DFT results

Ti3NbC4 in I4/mmm, No. 139 was studied in DFT-r2SCAN, where its unit cell volume (16 atoms) equals 167.5 Å³.
Within rVV10, ordered GeS0.5Te1.5 in Cm, No. 8 is found to have a unit cell volume (12 atoms) of 394.6 Å³ and a volume per atom of 32.89 Å³.
tetragonal BaTiO3 in P4mm, No. 99 was studied in DFT (LDA), where its volume of the conventional unit cell equals 61.46 Å³, its number of atoms in the cell equals 5 and its volume per atom equals 12.29 Å³.
Within r2SCAN+D3(BJ)-ATM, SrCuGe in P63/mmc, No. 194 is found to have a cell volume V of 138.3 Å³, a number of formula units Z of 2 and a volume per atom of 23.04 Å³.
Within SevenNet-l3i5 (machine-learned potential), TiIr3O8 in C2/m, No. 12 is found to have a volume of the unit cell of 263.3 Å³ and a number of formula units Z of 2.
Within r2SCAN+U, Ga4V2O9 in P-3c1, No. 165 is found to have a volume of the unit cell (Z = 2) of 295.8 Å³.
PtPb4 in P4/nbm, No. 125 was studied in EAM (force field) (remark: doubtful: it relaxed to a cell whose proportions differ from the given one's by over 8%), where its cell volume equals 291.5 Å³ and its number of atoms in the cell equals 10.
Within PET-OMat-S (machine-learned potential), A15 Nb3Os in Pm-3n is found to have a cell volume (Z = 2) of 139.1 Å³.